DFT results

Task: estimate the DFT-r2SCAN result for Bi₂PPt₆ in C2/m, #12.
Answer: unit cell volume (Z = 2) 323.8 Å³

Q: What does DFT-PBEsol give for AgIr₃ in P4/mmm, #123?
A: The unit cell volume is 58.72 Å³, the number of formula units Z is 1 and the volume per atom is 14.68 Å³.

Q: What does DFT (LDA) give for AlW in P4/mmm, #123?
A: The unit cell volume (Z = 1) is 29.62 Å³.

Q: What does DFT-r2SCAN give for Ca₄Ge₆Y₆Zn in P-31m, #162?
A: The unit cell volume is 426.2 Å³ and the number of atoms in the cell is 17.

Q: What does DFT-r2SCAN give for SrSn3S4 in Pm?
A: The unit cell volume (Z = 1) is 204.4 Å³.

Task: estimate the MS-PBEl result for As₂LaU in P4/mmm, #123.
Answer: unit cell volume 107.4 Å³, number of formula units Z 1 and volume per atom 26.84 Å³

Q: What does DFT-PBEsol give for MoSe₉W₂ in Cmmm, #65?
A: The unit cell volume (Z = 2) is 763.0 Å³.

Task: estimate the r2SCAN+rVV10 result for BaK₄S₈V₂ in Ibam, #72.
Answer: unit cell volume (60 atoms) 1607 Å³ and volume per atom 26.79 Å³

Q: What does DFT-PBEsol give for C₅Nb₂Si₂Ti in R3m, #160?
A: The unit cell volume (hexagonal axes) is 369.1 Å³ and the number of formula units Z is 3.

Task: estimate the r2SCAN+rVV10 result for cubic scandium fluoride.
Answer: unit cell volume (4 atoms) 65.04 Å³

Task: estimate the PET-OMat-S (machine-learned potential) result for Fe3Al5 in P4/mmm.
Answer: unit cell volume (Z = 1) 100.2 Å³ and volume per atom 12.53 Å³

Task: estimate the WC result for elpasolite F₆GaKRb₂.
Answer: unit cell volume (Z = 4) 671.5 Å³

Q: What does PBE+D3(BJ) give for BeCl₄Cu in P-4m2, #115?
A: The unit cell volume is 124.4 Å³ and the number of atoms in the cell is 6.

Q: What does DFT-r2SCAN give for BaO₆RbTaZr in Cmcm, #63?
A: The unit cell volume is 602.0 Å³ and the number of formula units Z is 4.

Task: estimate the r2SCAN+rVV10 result for Lu₄Nb₃O₁₆Ta in P2, #3.
Answer: unit cell volume 281.5 Å³ and number of formula units Z 1

Q: What does DFT-r2SCAN give for Be₂MnPt in Fm-3m, #225?
A: The unit cell volume (Z = 4) is 176.6 Å³ and the volume per atom is 11.04 Å³.

Q: What does DFT-r2SCAN give for F₃Pb in Fm-3m, #225?
A: The unit cell volume (Z = 8) is 728.0 Å³.

Q: What does r2SCAN+U give for MgCdFe15Ge7O32 in R3m?
A: The unit cell volume (hexagonal axes) is 1821 Å³ and the number of formula units Z is 3.

Q: What does PET-OMAD-S (machine-learned potential) give for Ta3Nb2Mo in Cmmm?
A: The unit cell volume (Z = 2) is 206.0 Å³.

Task: estimate the DFT-HSE06 result for TiHfAu in P-3m1.
Answer: unit cell volume 109.7 Å³ and number of formula units Z 2

Q: What does DFT-r2SCAN give for InN₆Sc₅ in P4/mmm, #123?
A: The unit cell volume is 140.2 Å³ and the number of atoms in the cell is 12.

Task: estimate the DFT-r2SCAN result for GaPSi₃ in Pmn2₁, #31.
Answer: unit cell volume (20 atoms) 404.0 Å³ and volume per atom 20.20 Å³

Q: What does DFT-PBE give for AlF₉FeGa in P3m1, #156?
A: The unit cell volume (12 atoms) is 163.5 Å³.

Task: estimate the MACE-MPA-0+D3(BJ) (machine-learned potential) result for Ba₃O₆Sr₂Zn in C2, #5.
Answer: unit cell volume 441.0 Å³ and number of formula units Z 2

Q: What does RPBE give for Cs₂AgBiBr₆ (cesium silver bismuth bromide) in Fm-3m, #225?
A: The unit cell volume is 1645 Å³ and the number of formula units Z is 4.

Q: What does rev-vdW-DF2 give for Ga₂Se₅ in C2/m, #12?
A: The unit cell volume (Z = 2) is 349.3 Å³.

Task: estimate the HISS result for TiTaAl in P63/mmc.
Answer: unit cell volume 98.23 Å³ and number of atoms in the cell 6

Q: What does DFT-r2SCAN give for LiPb2OsO6 in I4/m?
A: The unit cell volume is 247.8 Å³ and the number of atoms in the cell is 20.

Q: What does PET-OMAD-S+D3(BJ) (machine-learned potential) give for cubic MoO₆Sr₂Zn?
A: The unit cell volume (Z = 4) is 483.7 Å³ and the volume per atom is 12.09 Å³.

Task: estimate the DFT-PBE result for zinc-blende HgSe in F-43m.
Answer: unit cell volume (8 atoms) 245.8 Å³ and volume per atom 30.72 Å³

Q: What does r2SCAN+rVV10 give for Ba₃BrTe₂ in C2/m, #12?
A: The unit cell volume (24 atoms) is 971.5 Å³.

Task: estimate the rev-vdW-DF2 result for SbSe in P-3m1.
Answer: unit cell volume (12 atoms) 333.7 Å³